SnSi₅Ge₆ (space group Pm) by DFT-LDA → theoretical electronic band gap 0.2 eV
NbN, (10-10) film, about 8 Å thick, with Hf for the outermost Nb by GGA-PBE → mean nearest-neighbour distance 2.172 Å, distance between the outermost atomic planes 6.606 Å, distance from a substituent to the closest unsubstituted atom of the slab 2.164 Å
Na4NiPtP4 (space group C2/m) by HSE → theoretical electronic band gap 0.4 eV
KIrCd₃ (space group Pm3̄m) by r²SCAN → magnetization M 0.0 μB per atom
WSCl₄ (space group I4) by r2SCAN+D4 → energy gain from the polar distortion 159.3 meV per atom, polarization switching barrier 159.3 meV per atom
Ta₂WIr (space group P4/mmm) by r²SCAN → elastic tensor component C33 442.8 GPa, elastic tensor component C44 96.00 GPa, direction-averaged ω_p 5.065 eV, in-plane Drude plasma frequency 5.213 eV, Drude plasma energy ħω_p along the c axis 4.756 eV, orientationally averaged ρλ figure of merit 10.77 10⁻¹⁶ Ω m²
CuMn₂F₆ (space group P2/c) by r2SCAN+U → ΔE_f -2.5 eV per atom
VO2(NO3) (space group P21/m) by r2SCAN+rVV10 → magnetization M 0.0 μB per atom